First-principles data

When K₂CeCu₂S₄ (potassium cerium copper sulfide) [C2/m] is calculated with PET-OMat-S (machine-learned potential), the unit cell volume (18 atoms) is 411.4 Å³.
When W₃Ni intermetallic [Pbcm] is calculated with DFT (r2SCAN), the volume of the unit cell (80 atoms) is 1162 Å³.
We ran DFT (r2SCAN) on Cl1 Li3 Mo3 Na4 O12 [P-43n] and found that its cell volume V (46 atoms) is 806.8 Å³.
When Na₂RuO₃ (sodium ruthenium oxide) [C2/m] is calculated with DFT-PBEsol, the unit cell volume is 267.1 Å³ and the number of atoms in the cell is 24.
When Sn2CGe [R3m] is calculated with MACE-MPA-0 (machine-learned potential), the unit-cell volume (hexagonal axes) is 266.8 Å³, the number of atoms in the cell is 12 and the volume per atom is 22.23 Å³.
When CoSb2 [I4/mcm] is calculated with HISS, the volume of the unit cell is 219.7 Å³ and the number of formula units Z is 4.
We ran hybrid DFT (HSE06) on Si2GeAl [Cm] and found that its volume of the conventional unit cell is 135.5 Å³ and its number of formula units Z is 2.
When S5 Se1 Zn6 [P3m1] is calculated with DFT-PBEsol, the unit cell volume is 237.0 Å³, the number of atoms in the cell is 12 and the volume per atom is 19.75 Å³.
We ran optB88-vdW on Cd1 Hg2 Mg1 S1 Te3 [Pm] and found that its unit cell volume is 257.6 Å³ and its number of formula units Z is 1.
We ran DFT-PBE on YScAlN₃ (yttrium scandium aluminum nitride) [I4mm] and found that its cell volume V (12 atoms) is 144.1 Å³ and its volume per atom is 12.01 Å³.
When ordered Cd₀.₇₅Hg₀.₂₅Te [P-4m2] is calculated with PET-OMAD-S (machine-learned potential), the cell volume (8 atoms) is 274.9 Å³ and the volume per atom is 34.36 Å³.
When Cu₃ZnScTe₄ (copper zinc scandium telluride) [P-43m] is calculated with DFT (r2SCAN), the unit cell volume (9 atoms) is 229.3 Å³.
When Rb₃Lu₂P₃ (rubidium lutetium phosphide) [R-3m] is calculated with DFT-PBEsol, the unit-cell volume (hexagonal axes) is 953.6 Å³ and the number of atoms in the cell is 24.
When Ca6CuPd2Au3 [Cmmm] is calculated with DFT (r2SCAN), the unit cell volume (24 atoms) is 542.4 Å³.
We ran DFT (r2SCAN) on LuNi₄BeSb (lutetium nickel beryllium antimonide) [F-43m] and found that its cell volume is 425.6 Å³ and its number of formula units Z is 4.
We ran PBE+U on Cu₂AlGaO₄ (copper aluminum gallium oxide) [P-3m1] and found that its conventional cell volume is 86.37 Å³, its number of atoms in the cell is 8 and its volume per atom is 10.80 Å³.